Crystal  Space group  Case  Method  Remark  Result
zinc-blende GaP  F-43m, cubic  vacancy-mediated Ca diffusion on the Ga sublattice, charge state -4  r²SCAN  The guest and the vacancy have formal charges of one sign, so they may repel, and be kept together only by the definition; The r2SCAN search in 216 sites also met a path whose top is at only about 1.9 eV  ΔE_m for 3D migration 2.29 eV
Sc4O  Pm-3m  -  r²SCAN  -  dip position in the reflection spectrum 390 nm; reflectance at the local minimum of the reflection spectrum 36 %
MgZnSn2As4  I-4  -1% biaxial strain in the (100) plane  GGA-PBEsol  -  lowest zone-centre optic mode frequency (negative when imaginary) 54.41 cm⁻¹
CoH₆K₂Mg  P-3m1, trigonal  at 7.5 GPa  HSE06  -  D(E) averaged from about 0.2 eV below to about 0.2 eV above E_F 0.230 states/eV per atom
Fe₆La₄O₁₅  Cm, monoclinic  -  HSE06  -  computed E_g^dir 3.40 eV
PtSi(110)/Si₀.₅Ge₀.₅(111) interface with P substituted for Ge or Si  -  0.63×10¹⁴ per cm²  r²SCAN  the reference site may not be converged; an idealized interface; this method failed its lab check  segregation energy from bulk Si₀.₅Ge₀.₅ -0.97 eV; segregation energy from bulk PtSi -1.90 eV
Na5AlO4  Pbca  -  r2SCAN shifted to the HSE06 gap  -  refractive index for 589 nm light polarised parallel to the a-axis 1.60; refractive index n_b at 589 nm 1.59; refractive index along the c axis at 589 nm 1.60
TiW3N4  Pm-3m  -  r²SCAN  -  volume-normalized absorption cross section of a small nanosphere in water (400–700 nm) 9.0 μm²/μm³; volume-normalized absorption cross section of a small nanosphere in water (700–1350 nm) 0.77 μm²/μm³
Mo₂TaTi  Fm-3m, cubic  -  r²SCAN  -  shear modulus 42.0 GPa; Young's modulus 118 GPa; Poisson's ratio 0.41; density 10.8 g/cc; inverse volume compressibility 209 GPa; A_U 0.57
Au₂LuO₆Sc  P2/m, monoclinic  +1.5% biaxial strain in the (100) plane  r²SCAN  -  largest O–ligand distance in the first coordination shell 2.152 Å; strain perpendicular to the (100) plane -0.777 %
AlNi₅Se₂  I4/mmm, tetragonal  +0.75% biaxial strain in the (001) plane  TASK  -  reflectance R at λ = 589 nm 57.14 %; refractive index n (λ = 589 nm) 2.591; 589 nm extinction coefficient 3.359; refractive index n (λ = 193 nm) 1.881; 193 nm extinction coefficient 1.394
LiRbS₃Zr  Cmcm, orthorhombic  -  HSE06  -  computed E_g^dir 2.46 eV; computed E_g (with SOC) 2.19 eV
BaGaPd  Pbcm, orthorhombic  -  r²SCAN  -  cell volume per atom 24.8 A^3/atom
AgCd₂GaS₄  I-42m, tetragonal  -  r²SCAN  -  percent a-axis strain at 1% volumetric strain 0.30; Δc/c (%) per 1% ΔV/V 0.40
In7Te10  R32  (13-41) surface  r2SCAN+rVV10  perhaps lowered by a distortion  γ_surf 0.42 J/m2
Bi₂Cs₂Rb₂Zn  R-3m, rhombohedral  -  HSE06  -  computed energy gap 0.95 eV
C9H6Cl2N2S  P21/c  -  r2SCAN+rVV10  -  average Bader volume of C 10.2 Å³; average Bader volume of H 5.6 Å³; average Bader volume of N 13.7 Å³; average Bader volume of S 24.6 Å³; average Bader volume of Cl 30.2 Å³
MgSn5  P-62m  -  r²SCAN  -  E_form 0.16 eV per atom
Cu₂RhTa  I-4m2, tetragonal  -  GGA-PBEsol  -  lowest zone-centre optic mode frequency (negative when imaginary) 137.9 cm⁻¹; 300 K lattice-scattering resistivity in the basal plane 44.56 uOhm cm; phonon-induced electrical resistivity in the c direction at 300 K 160.3 uOhm cm; electron mean free path at 300 K 6.589 nm
NaNbO₃–LaGaO₃ heterointerface, pseudomorphic on NaNbO₃(001)  -  -  a dielectric-dependent hybrid with spin–orbit coupling  this method failed a lab check: barrier for electrons  conduction band discontinuity ΔE_c (positive if higher in the second layer) 2.377 eV
S₃SeSnZn₂  Cm, monoclinic  -  SCAN+rVV10  -  E_form -0.69 eV per atom
Hg₂O₅Zn₃  Pc, monoclinic  -  r2SCAN+rVV10  -  density 8.44 g/cc; cohesive energy 3.24 eV per atom
NNb₃Zn₃  Fd-3m, cubic  -  r²SCAN  -  ε″ (interband, 0.5 eV) 57; ε″ (interband, 0.75 eV) 39; ε″ (interband, 1 eV) 41; ε″ (interband, 1.25 eV) 33; ε″ (interband, 1.5 eV) 24; ε″ (interband, 2 eV) 22
C₁₁H₆ClN₄O₃Re  P-1, triclinic  -  r2SCAN with spin–orbit coupling  -  r2SCAN E_g w/ SOC 1.46 eV